Ag<sub>4</sub>Cd<sub>3</sub>Sn in Pmma, orthorhombic, compare: mixture; LDA; V<sub>LDA</sub> 18.02 A^3/atom; E<sub>f</sub> (LDA) -0.039 eV per atom